Simulation summary

[r2SCAN meta-GGA] ScNiP (Pnma): C44 = 110 GPa, C55 = 98.0 GPa, C66 = 105 GPa
[r2SCAN+U] Fe(SeO4)F (P-1): C24 = 0.3 GPa, C25 = -7.6 GPa, C26 = 4.1 GPa, C34 = -14.9 GPa, C35 = 3.8 GPa, C36 = -7.1 GPa
[r2SCAN+U] CrW2O6 (P3): C11 = 388 GPa, C12 = 180 GPa, C13 = 198 GPa, C33 = 285 GPa, C44 = 152 GPa, C14 = -3.5 GPa
[r2SCAN meta-GGA] CaCu3 (R-3m): C11 = 124 GPa, C12 = 64.1 GPa, C13 = 61.5 GPa, C33 = 148 GPa, C44 = 33.9 GPa, C14 = 4.4 GPa